Calculated properties

Within the RPA on formation and cohesion (on r2SCAN's orbitals), TiTeS (space group P3m1, trigonal) (remark: from hcp Ti) is found to have a compound formation energy from RPA total energies of -1.10 eV per atom.